Calculated properties

- Li2Pd3Be2 [I4/mmm], (001) surface plane, sites: 2: the study of adsorption in the RPA (on RPBE's orbitals and structures) RPA site-preference energy of CO (top minus best other site) -0.06 eV